Computed values

compound; symmetry; method; result
Na2Ba6Nb2O9(PO4)2; P-3m1; r2SCAN; unit cell volume (Z = 1) 427.8 Å³
CuCd2ZnO4; P3m1, no. 156; PBEsol; unit-cell volume (Z = 1) 108.9 Å³
MgHgI4; P-4m2, no. 115; RPBE+D3; "unit cell volume 253.2 Å³; number of formula units Z 1; volume per atom 42.21 Å³"
CeCoIn5; P4/mmm, no. 123; r2SCAN; "unit cell volume 160.8 Å³; number of atoms in the cell 7; volume per atom 22.97 Å³"
Sr2Cu3AuGe4; P-4m2, no. 115; r2SCAN; "cell volume 191.2 Å³; number of formula units Z 1"
γ-TaNO; -; SevenNet-l3i5 (machine-learned potential); "unit-cell volume (Z = 8) 330.5 Å³; volume per atom 13.77 Å³"
fluorite-type SrCl2; Fm-3m; LDA; unit cell volume (12 atoms) 316.2 Å³
PbBiFeZrO6; Imm2, no. 44; PBEsol; "cell volume V (Z = 2) 280.4 Å³; volume per atom 14.02 Å³"
Ba2IrCu; R3m, no. 160; PET-OMat-S (machine-learned potential); unit cell volume (hexagonal axes, Z = 3) 431.7 Å³
Re3CdGe2; P6/mmm; r2SCAN; "volume of the conventional unit cell (Z = 1) 107.2 Å³; volume per atom 17.87 Å³"
LiGaH4 (lithium tetrahydrogallate); I-4, no. 82; r2SCAN; "cell volume V 169.1 Å³; number of formula units Z 2"
Zn5S2SeTe2; C2/m, no. 12; r2SCAN; "unit-cell volume 402.7 Å³; number of formula units Z 2"
AlB3P4; P-43m, no. 215; MACE-MPA-0 (machine-learned potential); "cell volume V 106.8 Å³; number of formula units Z 1"
Al3GaPNAs2; Amm2, no. 38; PET-OMAD-S (machine-learned potential); "cell volume V 301.9 Å³; number of formula units Z 2; volume per atom 18.87 Å³"
Y2Sc2Se3S; Pm, no. 6; PET-OMat-S (machine-learned potential); "cell volume 173.6 Å³; number of formula units Z 1"
Mg2Cd2HgTe5; C2; r2SCAN; "volume of the unit cell 693.7 Å³; number of formula units Z 2"
La3FeBi; R3m, no. 160; PBEsol; "unit cell volume (hexagonal axes) 420.2 Å³; number of atoms in the cell 15; volume per atom 28.01 Å³"
C5H4N2O2; P21/m, no. 11; rVV10; "cell volume V 250.0 Å³; number of formula units Z 2"
BaPb2Br3I3; P-6, no. 174; PET-OMat-S+D3(BJ) (machine-learned potential); "unit cell volume 299.8 Å³; number of atoms in the cell 9"
Sn4GeS4Se6; P3m1, no. 156; rev-vdW-DF2; "unit cell volume 363.7 Å³; number of formula units Z 1; volume per atom 24.25 Å³"
CoRhAu; P4/nmm, no. 129; MACE-MPA-0 (machine-learned potential); "unit cell volume 88.06 Å³; number of atoms in the cell 6"
Mg2PbGeN4; Pmn21; r2SCAN; "unit cell volume (16 atoms) 212.7 Å³; volume per atom 13.29 Å³"
Ni3N; P6322; PBEsol; volume of the unit cell (Z = 2) 76.03 Å³
Ti2InGe; P4/mmm, no. 123; PET-OMat-S (machine-learned potential); volume of the conventional unit cell (4 atoms) 70.38 Å³
fcc copper; -; GFN1-xTB (tight binding); "unit-cell volume (4 atoms) 55.87 Å³; volume per atom 13.97 Å³"
ScNi4Zn; F-43m; r2SCAN; "unit cell volume 299.3 Å³; number of atoms in the cell 24"
Sn; I4/mmm; r2SCAN+rVV10; "unit cell volume (8 atoms) 295.0 Å³; volume per atom 36.88 Å³"
Ti4AlInN2; P-6m2, no. 187; PBEsol; "volume of the unit cell 107.6 Å³; number of formula units Z 1"
Fe5CdO8; F-43m, no. 216; PET-OMat-S (machine-learned potential); volume of the unit cell (56 atoms) 666.1 Å³
Y3Si2F; P-4m2, no. 115; PBEsol; unit cell volume (6 atoms) 136.3 Å³
KTcBr6; R-3; r2SCAN; unit-cell volume (hexagonal axes, Z = 3) 774.0 Å³
Tl2TiFCl4; P4/mmm, no. 123; SevenNet-l3i5 (machine-learned potential); volume of the conventional unit cell (Z = 1) 230.0 Å³